Calculated properties

Within PET-OMat-S (machine-learned potential), CdHgMn₂S₄ (P3m1, no. 156) (remark: not the ground state) is found to have a unit cell volume of 195.1 Å³ and a number of formula units Z of 1.
Within LDA, aluminum nitride is found to have a volume of the conventional unit cell (4 atoms) of 40.59 Å³.
Within LDA, tantalum(V) oxide (Cm, no. 8) is found to have a volume of the unit cell of 525.2 Å³ and a number of formula units Z of 6.
Within r²SCAN+U+rVV10, CuC₂O₄·3H₂O (Pcca, no. 54) is found to have a unit cell volume (64 atoms) of 609.3 Å³.
LiZn₂AlO₄ (I4̄2m, no. 121) was studied in AM05, where its volume of the conventional unit cell equals 176.5 Å³ and its number of formula units Z equals 2.
TiNbSiGe (Pmmm, no. 47) was studied in PET-OMAD-S (machine-learned potential), where its volume of the unit cell equals 124.3 Å³ and its number of formula units Z equals 2.
Within HSE06, trinickel aluminide (Fm3̄m, no. 225) is found to have a volume of the unit cell of 175.9 Å³ and a number of formula units Z of 4.
Rh₂CuAl₃ (P4/mmm, no. 123) was studied in N12, where its unit cell volume equals 78.13 Å³, its number of formula units Z equals 1 and its volume per atom equals 13.02 Å³.
Li7O2Cl3 (I4/mmm) was studied in PET-OMat-S (machine-learned potential), where its cell volume (24 atoms) equals 307.5 Å³.
TiPt₃Au₂ (Cmmm, no. 65) was studied in BEEF-vdW, where its cell volume (Z = 2) equals 198.4 Å³.
Within r2SCAN, CaRh₂Sn₇ (I4/mmm, no. 139) is found to have a unit-cell volume (Z = 2) of 466.4 Å³ and a volume per atom of 23.32 Å³.
Within r2SCAN, Zr₃Nb₂Sn₂As (I4/m, no. 87) is found to have a conventional cell volume (32 atoms) of 640.6 Å³ and a volume per atom of 20.02 Å³.
Within HSE06, InGaPAs (P3m1) is found to have a cell volume of 96.91 Å³ and a number of formula units Z of 1.
LaThCu₄ (P6/mmm, no. 191) was studied in r2SCAN, where its unit cell volume (6 atoms) equals 120.2 Å³.
ordered Hf₀.₇₅Zr₀.₂₅O₂ (P4̄2m, no. 111) was studied in PET-MAD-S 1.6 (machine-learned potential), where its volume of the conventional unit cell equals 134.0 Å³ and its number of atoms in the cell equals 12.
Ruddlesden-Popper Sr₃Fe₂O₆ was studied in r²SCAN+U+rVV10, where its cell volume equals 301.0 Å³ and its number of formula units Z equals 2.
Within r2SCAN, Ac₃AsS₃ (R3c, no. 161) is found to have a cell volume V (hexagonal axes) of 1161 Å³ and a number of formula units Z of 6.
CaSmCuO3Cl (P4/nmm) was studied in r²SCAN+U, where its unit cell volume (Z = 2) equals 204.4 Å³ and its volume per atom equals 14.60 Å³.
Within SevenNet-0 (machine-learned potential), YVCoAu (Amm2, no. 38) is found to have a cell volume V of 153.0 Å³ and a number of atoms in the cell of 8.
B19 TiPd (Pmma) was studied in r2SCAN, where its unit cell volume (Z = 2) equals 61.97 Å³ and its volume per atom equals 15.49 Å³.
Within PBEsol, KCNSe (P21/c) is found to have a unit cell volume of 388.9 Å³ and a number of atoms in the cell of 16.
Within HSE06+D3(BJ), TaSnS₃Te (P3m1, no. 156) is found to have a volume of the conventional unit cell (6 atoms) of 126.6 Å³.
Tl₄As₃Bi (P4̄3m, no. 215) was studied in PBEsol+D3(BJ), where its volume of the unit cell equals 250.4 Å³, its number of atoms in the cell equals 8 and its volume per atom equals 31.30 Å³.
Within PBEsol, Pt₄I₃Br₉ (P1, no. 1) is found to have a volume of the conventional unit cell of 447.8 Å³, a number of formula units Z of 1 and a volume per atom of 27.99 Å³.